## MoTe2 in P-6m2
r2SCAN+rVV10 results
conventional cell volume: 239.0 Å³
number of formula units Z: 3

## silver gold rhodium sulfide Ag2AuRhS4 in Pbam, #55
r2SCAN results
conventional cell volume (16 atoms): 313.9 Å³

## GaIn3P2As2 in C2, #5
PBEsol results
conventional cell volume: 811.2 Å³
number of atoms in the cell: 32

## Cu11MnSiO4(PO4)3 in Pm
r2SCAN results
conventional cell volume (32 atoms): 370.9 Å³

## NbAg5Sn2 intermetallic in Pmm2, #25
r2SCAN results
conventional cell volume: 151.7 Å³
number of formula units Z: 1

## Sn3Pd2RhY2La in Amm2, #38
LDA results
conventional cell volume (Z = 2): 379.5 Å³

## C6H6ClO2PSn in P-1, #2
r2SCAN+rVV10 results
conventional cell volume (Z = 2): 410.7 Å³

## Zr5Co2Au2 intermetallic in Cmce, #64
r2SCAN results
conventional cell volume: 688.3 Å³
number of atoms in the cell: 36
volume per atom: 19.12 Å³

## magnesium zinc sulfide Mg3ZnS4 in R-3m, #166
rev-vdW-DF2 results
conventional cell volume (hexagonal axes, 24 atoms): 425.5 Å³
volume per atom: 17.73 Å³

## calcium tin oxide Ca6Sn2O in Fm-3m, #225
r2SCAN results
conventional cell volume: 950.0 Å³
number of atoms in the cell: 36
volume per atom: 26.39 Å³

## Pd3Au3Ag3In4Sn2 in R3
HISS results
conventional cell volume (hexagonal axes, 45 atoms): 900.6 Å³

## AlB2-type ScB2
PBEsol results
conventional cell volume: 29.48 Å³
number of atoms in the cell: 3

## BaSrMg2 intermetallic in P4/mmm, #123
PET-OMAD-S (machine-learned potential) results
conventional cell volume: 148.5 Å³
number of formula units Z: 1

## titanium bismuth antimonide Ti2BiSb in Pbcm, #57
r2SCAN results
conventional cell volume (Z = 4): 367.5 Å³
volume per atom: 22.97 Å³

## SrAg2O2 in I41/amd
HSE06 results
conventional cell volume: 340.3 Å³
number of atoms in the cell: 20
volume per atom: 17.02 Å³

## copper molybdenum oxide CuMo2O7 in P-1, #2
r2SCAN+U results
conventional cell volume: 281.8 Å³
number of formula units Z: 2
volume per atom: 14.09 Å³